DFT results

When RuIr5 in Cmmm, no. 65 is calculated with r2SCAN meta-GGA, the reflectance at a wavelength of 450 nm is 75 %, the reflectance at a wavelength of 550 nm is 74 %, the reflectance at a wavelength of 633 nm is 75 % and the reflectance at a wavelength of 650 nm is 75 %. We ran r²SCAN+U+rVV10 on Rb2TiCl4 in I4/mmm and found that its E above hull is 4 meV atom⁻¹ and its calculated density is 2.93 g/cc. We ran r2SCAN meta-GGA on Cr3AsN in I4/mcm, no. 140 and found that its mean Bader basin volume V_Bader of Cr is 10.2 Å³, its mean Bader basin volume V_Bader of As is 19.2 Å³ and its mean Bader basin volume V_Bader of N is 9.8 Å³. We ran HSE06 hybrid DFT on a (001)-oriented surface of Sc2ZnN in Cmcm, no. 63 (film thickness 13.3 Å) and found that its vacuum work function is 3.53 eV. We ran r²SCAN + spin-orbit coupling on holes in MgP2 in P43212 and found that its maximum S²σ/τ at 300 K is 16 ×10¹⁰ W/(m K² s), its maximum S²σ/τ at 600 K is 25 ×10¹⁰ W/(m K² s) and its maximum S²σ/τ at 900 K is 29 ×10¹⁰ W/(m K² s). When RhAs in Pnma (+1.6% uniaxial strain along [001]) is calculated with r2SCAN meta-GGA, the average DOS within approximately ±0.2 eV of the Fermi level is 0.442 states/eV per atom, the elastic strain energy is 1.789 meV atom⁻¹ and the uniaxial tensile stress (negative in compression) is 2.321 GPa. We ran r2SCAN meta-GGA on BaSi(PO4)2 in R-3m and found that its electric field gradient V_zz at Ba is 21.0 ×10²¹ V/m², its η of the EFG at Ba is 0.00, its Ba quadrupolar coupling constant C_Q (absolute value) is 120 MHz, its highest pure quadrupole resonance frequency of barium is 60.0 MHz, its electric field gradient V_zz at Si is 0.36 ×10²¹ V/m² and its η of the EFG at Si is 0.00. When MgGaAlS4 in Pnma, no. 62 is calculated with r2SCAN meta-GGA, the volume per atom is 19.3 Å^3/atom. We ran r2SCAN meta-GGA on HfV5Ga6 in Cmmm, no. 65 and found that its calculated band-gap energy is 0.00 eV. When Mg4P6N12Se in I-43m is calculated with r2SCAN meta-GGA, the m*_DOS (electrons) is 0.47 m_0, the effective conduction band density of states (300 K) is 8e+18 cm⁻³, the energy separation to the next conduction band is 0.56 eV, the hole effective mass is 7.2 m_0, the m*_DOS,h is 18 m_0 and the N_v at 300 K is 2e+21 cm⁻³. When amorphous AlGeSiSrOx (Al:Ge:Si:Sr = 34:31:30:5) is calculated with r²SCAN+rVV10 (remark: a learned potential made the glass; this method failed its lab check; its conductivities tend to be low), the k_AF (T = 300 K) is 0.768 W/m·K and the α(300 K) is 0.383 mm²/s. When SrN2Br2 in C2/m, no. 12 is calculated with r²SCAN+rVV10, the nearest-neighbour spacing d(N–N) is 1.09 Å and the nearest-neighbour Sr–Br distance is 3.05 Å. We ran r²SCAN+rVV10 shifted to the HSE06 gap on C19H30I2N5Rh in P1, no. 1 and found that its index of refraction at 589 nm along a principal axis tilted 26° from b is 1.80, its refractive index (589 nm, 43° from c) is 1.81 and its n(589 nm) at 39° from the a axis is 1.87. We ran r2SCAN meta-GGA on Ag2TaSbO6 in Imma, no. 74 and found that its volume per atom is 13.9 Å^3/atom. When CaMn16O32 in Pm is calculated with r²SCAN+U, the net spin moment is 0.00 μ_B/atom. We ran HSE06 hybrid DFT on C24H28N2O6 in P-1, no. 2 and found that its calculated band-gap energy is 3.56 eV. We ran TASK on ordered Mg0.5Cd0.5S0.5Se0.5 in P3m1, no. 156 (3 GPa) and found that its electron effective mass is 0.25 m_0. We ran r2SCAN meta-GGA on Ag2CuS2 in Immm, no. 71 and found that its worst-axis resistivity scaling figure of merit ρ_0 × λ is 94.2 ×10⁻¹⁶ Ω m². When ScHfAu4Si2 in Amm2, no. 38 (-2.4% biaxial strain parallel to (001)) is calculated with SevenNet-l3i5 (machine-learned potential), the volume per atom is 17.6 Å^3/atom. We ran DFT-LDA on CuSb in Fm-3m, no. 225 and found that its volume per atom is 18.6 Å^3/atom. When lanthanum on the barium site (La_Ba) in Ba4Nb2O9 in P6_3/m, no. 176 (Wyckoff position 2b at (0, 0, 0)) is calculated with r²SCAN with HSE06 band edges, the ZPL energy for hole capture by the -3 charge state is 4.22 eV, the relaxation energy for hole capture in charge state -3 is 0.52 eV, the mean energy of the phonons coupled to hole capture by a centre of charge -3 is 50 meV and the E_em (radiative h⁺ capture, initial charge -3) is 3.70 eV. When Ca4PCl5 in C2/m, no. 12 (+2% strain along [100], no Poisson relaxation) is calculated with r2SCAN meta-GGA, the total (electronic + ionic) dielectric constant is 7.3. When HfVSe4 in C2/m, no. 12 is calculated with r²SCAN + spin-orbit coupling, the m_orb(Hf) for M ∥ b is -0.002 μ_B and the m_orb(V) for M ∥ b is -0.017 μ_B. We ran r²SCAN+rVV10 on cubic SiC2N4 (111)/hexagonal tungsten disulfide (0001) and found that its shortest interfacial contact distance is 2.36 Å.